| Crystal | Space group | Case | Method | Result |
|---|---|---|---|---|
| Sr3GeO5 | P4/ncc | Eu on Sr's site, site 8f at 0.06 0.94 0.25 | r²SCAN with HSE06 band edges | N$_{unpaired}$ (q = +1) 6; N$_{unpaired}$ (q = 0) 7 |
| Ba3SrNb2O9 | P63/m | (10-10) surface, ending in 2 Ba (out of Ba2Nb2) over 2 O, O, O, 2 Nb (out of Ba2Nb2) and 2 O | r2SCAN meta-GGA | outward displacement of the outermost Ba atoms relative to the slab centre -0.23 Å |
| Ta2W2As | P4mm | - | r2SCAN meta-GGA | modulus of elasticity in shear 109 GPa; modulus of elasticity 265 GPa |
| tetragonal Sc$_4$Mg$_3$In | No. 139 | - | r2SCAN meta-GGA | ρλ figure of merit along the worst transport axis 28.8 ×10⁻¹⁶ Ω m² |
| Cmmm BiTi8O7(010) on P4/mmm PdHg(110) | - | - | r²SCAN+rVV10 | ideal work of separation 1.82 J/m^2; shortest nearest-neighbor distance across the interface 2.72 Å; work function difference (BiTi$_8$O$_7$ minus PdHg) -1.31 eV |
| orthorhombic Ac$_2$Mg$_2$O$_5$ | No. 46 | - | r²SCAN+U | V/N 14.5 A^3/atom |
| monoclinic Ni$_2$Te$_3$Se | No. 12 | - | r²SCAN+rVV10 | C$_{abs}$/V of a small sphere in water (400–700 nm) 21 μm²/μm³; C$_{abs}$/V of a small sphere in water (700–1350 nm) 4.0 μm²/μm³ |
| tetragonal Ti$_2$MnNiPt$_2$Ga$_2$ | No. 115 | - | r2SCAN meta-GGA | N_3d(E$_F$) of Ti in states/(eV·Ti atom) 0.96; N_3d(E$_F$) of Mn in states/(eV·Mn atom) 0.86; N_3d(E$_F$) of Ni in states/(eV·Ni atom) 0.51; N_5d(E$_F$) of Pt in states/(eV·Pt atom) 0.31; N_4s(E$_F$) of Ga in states/(eV·Ga atom) 0.028; N_4p(E$_F$) of Ga in states/(eV·Ga atom) 0.26 |
| tetragonal YAg$_8$ | No. 139 | - | r2SCAN meta-GGA | D(E$_F$) 0.33 per eV per atom |
| monoclinic ScNiAl$_3$ | No. 11 | - | r2SCAN meta-GGA | D(E$_F$) 0.41 per eV per atom |
| monoclinic lanthanum yttriate | No. 5 | - | r2SCAN meta-GGA | 11 component of the elastic stiffness tensor in Voigt notation 199 GPa; 12 component of the elastic stiffness tensor in Voigt notation 100 GPa; 13 component of the elastic stiffness tensor in Voigt notation 89.2 GPa; 22 component of the elastic stiffness tensor in Voigt notation 184 GPa; 23 component of the elastic stiffness tensor in Voigt notation 103 GPa; 33 component of the elastic stiffness tensor in Voigt notation 202 GPa |
| triclinic C$_2$H$_{15}$MgNO$_{11}$S | No. 2 | - | r²SCAN+rVV10 | zz component of the N electric-field-gradient tensor in its principal axis system 2.02 ×10²¹ V/m²; EFG asymmetry parameter η at the N site 0.09; modulus of the nitrogen nuclear quadrupole coupling e²Qq/h 0.999 MHz; highest pure quadrupole resonance frequency of nitrogen 0.773 MHz; zz component of the S electric-field-gradient tensor in its principal axis system -0.54 ×10²¹ V/m²; EFG asymmetry parameter η at the S site 0.64 |
| 2H-copper(I) ferrite | - | - | r²SCAN+U | vibrational free energy at 50 K 61 meV per atom; vibrational free energy at 100 K 59 meV per atom; vibrational free energy at 200 K 48 meV per atom; vibrational free energy at 298 K 29 meV per atom; vibrational free energy at 600 K -66 meV per atom; vibrational free energy at 1000 K -247 meV per atom |
| monoclinic C$_8$H$_{10}$N$_4$NiO$_6$ | No. 14 | - | r²SCAN+rVV10 | ⟨q$_{Bader}$⟩(Ni) 1.33 e; ⟨q$_{Bader}$⟩(C) 0.92 e; ⟨q$_{Bader}$⟩(O) -1.26 e; ⟨q$_{Bader}$⟩(N) -1.33 e; ⟨q$_{Bader}$⟩(H) 0.42 e |
| rhombohedral CsHgIn$_2$Br$_8$ | No. 148 | - | r²SCAN+rVV10 | indium 5p occupation number per atom 1.5; bromine 4p occupation number per atom 5.4; barycentre of the filled part of the Br 4p band referenced to the valence band edge E$_v$ -2.93 eV |
| Mg5NiAg4 | P4/mmm | - | r2SCAN meta-GGA | CIELAB lightness L* 87; a* value 0.00; b* -6; CIELAB chroma C* 6 |